Crystal & Space group & Case & Theory & Remark & Result \\
\hline
Cr5Se8 & C2/m & - & r2SCAN meta-GGA & - & mean Bader basin volume (Cr) 10.6 Å³; mean Bader basin volume (Se) 26.7 Å³ \\
In2Ga2AsP2Sb & P2 & at 1 GPa & r2SCAN meta-GGA & - & longest distance from As to its first shell of neighbours 2.611 Å; change in volume -1.496 % \\
Sr3Ta2O3S4 & P6_3 & - & SevenNet-0 (machine-learned potential) & - & lowest optical phonon at the zone centre (negative if imaginary) 51.33 cm⁻¹ \\
WGe2 & Pnma & - & r2SCAN meta-GGA & - & reflectance (450 nm) 48 %; reflectance (550 nm) 47 %; reflectance (633 nm) 45 %; reflectance (650 nm) 45 % \\
MnBO3 & C2/c & - & r2SCAN meta-GGA & - & bulk modulus 162 GPa \\
Ni2ZrSb & P63/mmc & - & r2SCAN meta-GGA & - & shear modulus 68.0 GPa; Young's modulus 178 GPa; Poisson ratio 0.31; density 8.68 g/cm³; hydrostatic bulk modulus 156 GPa; universal anisotropy index 0.11 \\
garnet-type Ca3Ga2Ge3O12 & - & - & r2SCAN meta-GGA & - & elastic constant (C11) 258 GPa; elastic constant (C12) 93.1 GPa; elastic constant (C44) 80.5 GPa \\
La2Ru2Zn2C & C2/m & - & r2SCAN meta-GGA & - & interband ε2 (0.5 eV) 54; interband ε2 (0.75 eV) 45; interband ε2 (1 eV) 38; interband ε2 (1.25 eV) 30; interband ε2 (1.5 eV) 23; interband ε2 (2 eV) 20 \\
Na2CdInO4 & P2/m & - & r2SCAN meta-GGA & - & site moments (Cd) 0.11 μB \\
Sr5MgGa4 & P4/mmm & - & r2SCAN meta-GGA & metallic, and in good metals electrons carry most of the heat & bulk over shear modulus 1.42; longitudinal sound speed 3.80 km/s; transverse sound speed 2.29 km/s; mean sound speed 2.53 km/s; Debye temperature 241 K; minimum lattice thermal conductivity 0.48 W/(m K) \\
RbTl2BSe3 & P21/m & - & r²SCAN+rVV10 & - & volume 28.4 Å³/atom \\
Cu2HgBrCl2I & P1 & - & r2SCAN meta-GGA & - & lowest optical phonon at the zone centre (negative if imaginary) 27.31 cm⁻¹ \\
Cs16HgZn4P8 & R-3m & temperature: 300 & Boltzmann equation in r²SCAN & - & mean width of the phonons, as a share of their frequency, at 300 K by the Boltzmann equation in r2SCAN 8.53 % \\
ordered RuGa0.5Al0.5 & P4/mmm & - & r2SCAN meta-GGA & - & volume 13.4 Å³/atom \\
Mg2ScPaN4 & P2/m & - & r2SCAN meta-GGA & - & electron density of states mass 1.9 m_e; effective density of conduction states at 300 K 6.4e+19 per cm³; distance to the next conduction band 0.82 eV; hole mass 0.96 m_e; hole density of states mass 1.0 m_e; effective density of valence states at 300 K 2.7e+19 per cm³ \\
Ti6FeNi & I4/mmm & - & r2SCAN meta-GGA & - & resistivity times mean free path along worst axis 25.3 ×10⁻¹⁶ Ω m² \\